Compound & Space group & Functional & Cell volume V [Å³] & Number of atoms in the cell & Volume per atom [Å³] \\
\hline
tetragonal LaCo$_2$B$_2$ & I4/mmm, no. 139 & PET-OMat-S (machine-learned potential) & 132.4 & 10 & 13.24 \\